| compound | symmetry | system | theory | result |
|---|---|---|---|---|
| Ba₄Bi₂O | I4mm | - | vdW-DF-cx | formation energy -1.66 eV/atom |
| AgMnTiS₄ | Imma | - | r²SCAN | formation energy -1.02 eV/atom |
| Li₂PtBr₆ | P-31m | - | r2SCAN+rVV10 shifted to the HSE06 gap | onset of direct absorption at 1 per μm 2.92 eV; calculated onset above band gap 0.21 eV; onset of direct absorption at 10 per μm 3.05 eV; direct absorption at 589 nm 0.00 per μm; efficiency of an ideal solar cell 0.5 μm thick by direct absorption 5.3 % |
| LaNi₂GaN | Cmcm | - | r²SCAN | interband ε2 (0.5 eV) 43; interband ε2 (0.75 eV) 36; interband ε2 (1 eV) 31; interband ε2 (1.25 eV) 26; interband ε2 (1.5 eV) 24; interband ε2 (2 eV) 16 |
| fct FePt | - | - | r²SCAN | permittivity at 633 nm (ε1) 4.4; permittivity at 633 nm (ε2) 29 |
| GdZn₃ | Cmcm | - | r²SCAN | mean Bader charge (Gd) 1.43 e; mean Bader charge (Zn) -0.48 e |
| WIr₂In(110) surface | P4/mmm | 16.1 Å film | HSE06 | density of states within about 0.2 eV of the Fermi level 0.381 states/eV per atom |
| Na3TlO2 | Pnma | - | r²SCAN | formation energy -1.25 eV/atom |